First-principles data

Hg3SeTe2 (P-3m1) by MACE-MPA-0 (machine-learned potential) => cell volume V (Z = 1) 167.2 Å³
MnNiS2 (R-3m) by DFT (LDA) => cell volume V (hexagonal axes) 157.5 Å³, number of atoms in the cell 12
La3P2S (P-3m1) by vdW-DF3-opt1 => cell volume V 157.9 Å³, number of formula units Z 1, volume per atom 26.32 Å³
tetragonal Al4Ba (#139) by DFT (r2SCAN) => cell volume V 235.5 Å³, number of atoms in the cell 10
cubic AsCo7Pd24 (#221) by DFT (r2SCAN) => cell volume V (Z = 1) 458.6 Å³, volume per atom 14.33 Å³
monoclinic Cs2O4Rb2Rh (#8) by hybrid DFT (HSE06) => cell volume V (Z = 2) 423.8 Å³
KLaTiNbO6 (F-43m) by DFT (PBEsol) => cell volume V (Z = 4) 491.5 Å³
CuPt-ordered GaInP2 (#160) by DFT (PBEsol) => cell volume V (hexagonal axes, 12 atoms) 272.4 Å³